Simulation summary

PBEsol+DMFT run on tetragonal CoCr2Ge in P4/mmm finished: Sommerfeld coefficient γ = 12.784 mJ/(mol K²)
PBEsol+DMFT run on tetragonal NiCoBaP2 in I-4m2 finished: Sommerfeld coefficient γ = 12.635 mJ/(mol K²)
PBEsol+DMFT run on Pd3Ge in Fm-3m finished: Sommerfeld coefficient γ = 3.896 mJ/(mol K²)
PBEsol+DMFT run on orthorhombic Fe3Ti13 in Amm2 (remark: doubtful: the cells may differ in a second way, such as a distortion that only some of them made, so their differences needn't come from the stated change) finished: Sommerfeld coefficient γ = 48.56 mJ/(mol K²)
PBEsol+DMFT run on SrCuO2 in Cmmm finished: Sommerfeld coefficient γ = 2.804 mJ/(mol K²)
PBEsol+DMFT run on VSe2 in P42/mnm finished: Sommerfeld coefficient γ = 11.766 mJ/(mol K²)
PBEsol+DMFT run on trigonal Ni2Rh7 in P-31m finished: Sommerfeld coefficient γ = 51.813 mJ/(mol K²)
PBEsol+DMFT run on Ru2WTi3, film, in (110) orientation,, around 9 angstroms thick, outermost ruthenium swapped out for iridium finished: Sommerfeld coefficient γ = 13.500 mJ/(mol K²)
PBEsol+DMFT run on orthorhombic FeB in Cmcm finished: Sommerfeld coefficient γ = 29.00 mJ/(mol K²) [experiment: FeB (Pnma): Sommerfeld coefficient = 10.33 mJ/(mol K²)]
PBEsol+DMFT run on tetragonal CuInTlCl2Br2 in I4mm finished: Sommerfeld coefficient γ = 8.883 mJ/(mol K²)
PBEsol+DMFT run on Co7Ir in P-6m2 finished: Sommerfeld coefficient γ = 100.48 mJ/(mol K²)
PBEsol+DMFT run on orthorhombic Pd2SrAsP3 in Imm2 finished: Sommerfeld coefficient γ = 2.884 mJ/(mol K²)